Calculated properties

crystal	space group	theory	remark	result
monoclinic NiCs$_3$O$_3$	#11	DFT (r2SCAN)	-	magnetic moment per formula unit 0.00 μB
orthorhombic SnCu$_2$TeS$_2$	#36	DFT (r2SCAN)	-	total magnetic moment 0.00 μB/formula unit
Sc2MnNbO7	Cm	hybrid DFT (HSE06)	another spin order may be lower	total spin moment 4.00 μB/formula unit
triclinic (C$_2$HN$_3$Cl$_2$)(Cl$_2$)	#2	r2SCAN+D4	-	total magnetic moment per formula unit 0.00 μB
triclinic Nb$_4$NiSr$_{23}$O$_{32}$	#1	DFT (r2SCAN)	the magnetic order is undecided	net magnetic moment 2.00 μB/formula unit
NiPdSi	P4/nmm	DFT (r2SCAN)	-	net moment 0.00 μB per formula unit
cubic AlCoMn$_2$	#216	WC	-	total spin moment 6.64 μB/formula unit
CdSiO3	P21/c	DFT (r2SCAN)	-	magnetic moment 0.00 μB per formula unit
hexagonal Al$_3$ReU$_2$	#194	LDA (VWN)	another spin order may be lower	total magnetic moment 3.28 μB per formula unit
Cu2ZnGeSe4	I-4	hybrid DFT (HSE06)	-	magnetic moment 0.00 μB per formula unit
trigonal Zr$_3$TeBr$_7$	#156	r2SCAN+rVV10	-	total magnetic moment 0.00 μB per formula unit
Mg2Ge3O8	C2/m	DFT (r2SCAN)	-	total magnetic moment 0.00 μB/formula unit
monoclinic scandium dioxide	#12	DFT (r2SCAN)	-	total magnetic moment 0.00 μB per formula unit
MgAu3Al5	Imm2	DFT-PBEsol	-	magnetic moment 0.00 μB per formula unit
tetragonal OsRb$_2$CsO$_4$	#119	DFT (r2SCAN)	-	magnetic moment 0.00 μB/formula unit
TcO3	Pm-3m	DFT (r2SCAN)	-	magnetic moment 0.00 μB/formula unit
tetragonal ScCeGe	#139	DFT (r2SCAN)	-	magnetic moment 2.05 μB per formula unit
orthorhombic NiMnO$_5$S	#74	DFT (r2SCAN)	-	net moment per formula unit 0.00 μB
ZrVN2	P4/mmm	DFT-PBE	not the ground state	magnetic moment per formula unit 1.37 μB
K2NaFe3O6	Cmc21	r2SCAN+U	-	magnetic moment 0.00 μB per formula unit
triclinic PuCuLi$_2$Cl$_8$	#2	r2SCAN+rVV10	-	net moment per formula unit 0.00 μB
cubic tantalum(III) fluoride	#221	r2SCAN+rVV10	-	total magnetic moment 2.0 μB/formula unit
orthorhombic Sc$_2$BaSe$_4$	#62	HSEsol	-	total magnetic moment 0.00 μB/formula unit
tetragonal Cu$_2$W$_2$Ta$_2$Ti	#139	DFT (r2SCAN)	-	magnetic moment 0.00 μB per formula unit